DFT results

Experiment gives GeS2 (orthorhombic, Fdd2) a standard entropy of 87.4 J/(mol K) (298 K). We ran r2SCAN+rVV10 on beta-germanium disulfide (GeS2) and found that its vibrational entropy (50 K) is 12.6 J/(mol K), its vibrational entropy (100 K) is 31.8 J/(mol K), its vibrational entropy (200 K) is 64.2 J/(mol K), its vibrational entropy (298 K) is 88.8 J/(mol K), its vibrational entropy (600 K) is 137.1 J/(mol K) and its vibrational entropy (1000 K) is 174.6 J/(mol K). When HfMnBr6 in P-31c, No. 163 is calculated with r2SCAN+U+rVV10, the vibrational entropy (50 K) is 65.6 J/(mol K), the vibrational entropy (100 K) is 153.6 J/(mol K), the vibrational entropy (200 K) is 272.8 J/(mol K), the vibrational entropy (298 K) is 348.8 J/(mol K), the vibrational entropy (600 K) is 485.6 J/(mol K) and the vibrational entropy (1000 K) is 587.2 J/(mol K). Experimentally, WSe2 (P63/mmc) has a standard entropy of 89.9 J/(mol K) (powder, 298.15 K, heat capacity extrapolated from 60 K to 0 K, uncertain, heat capacity integration). We ran r2SCAN+rVV10 on 3R-tungsten diselenide (WSe2) in R3m, No. 160 and found that its vibrational entropy (50 K) is 8.1 J/(mol K), its vibrational entropy (100 K) is 27.6 J/(mol K), its vibrational entropy (200 K) is 64.8 J/(mol K), its vibrational entropy (298 K) is 91.5 J/(mol K), its vibrational entropy (600 K) is 141.6 J/(mol K) and its vibrational entropy (1000 K) is 179.4 J/(mol K). We ran r2SCAN+rVV10 on HfBi3K3Se8 in R-3m, No. 166 and found that its vibrational entropy (50 K) is 106 J/(mol K), its vibrational entropy (100 K) is 273 J/(mol K), its vibrational entropy (200 K) is 501 J/(mol K), its vibrational entropy (298 K) is 645 J/(mol K), its vibrational entropy (600 K) is 903 J/(mol K) and its vibrational entropy (1000 K) is 1092 J/(mol K). When AlInO2 in R-3m, No. 166 is calculated with r2SCAN, the vibrational entropy (50 K) is 4.4 J/(mol K), the vibrational entropy (100 K) is 16.8 J/(mol K), the vibrational entropy (200 K) is 45.2 J/(mol K), the vibrational entropy (298 K) is 71.6 J/(mol K), the vibrational entropy (600 K) is 130.8 J/(mol K) and the vibrational entropy (1000 K) is 179.2 J/(mol K). We ran r2SCAN on Ni20Mn3P6 in Fm-3m, No. 225 and found that its vibrational entropy (50 K) is 58 J/(mol K), its vibrational entropy (100 K) is 232 J/(mol K), its vibrational entropy (200 K) is 560 J/(mol K), its vibrational entropy (298 K) is 803 J/(mol K), its vibrational entropy (600 K) is 1276 J/(mol K) and its vibrational entropy (1000 K) is 1638 J/(mol K). When Ba6Re2ON6 in R-3 is calculated with r2SCAN, the vibrational entropy (50 K) is 76 J/(mol K), the vibrational entropy (100 K) is 206 J/(mol K), the vibrational entropy (200 K) is 392 J/(mol K), the vibrational entropy (298 K) is 518 J/(mol K), the vibrational entropy (600 K) is 758 J/(mol K) and the vibrational entropy (1000 K) is 944 J/(mol K). We ran r2SCAN+rVV10 on AlAuSe2 in Ibam, No. 72 and found that its vibrational entropy (50 K) is 29.2 J/(mol K), its vibrational entropy (100 K) is 64.0 J/(mol K), its vibrational entropy (200 K) is 115.6 J/(mol K), its vibrational entropy (298 K) is 150.8 J/(mol K), its vibrational entropy (600 K) is 217.6 J/(mol K) and its vibrational entropy (1000 K) is 268.0 J/(mol K).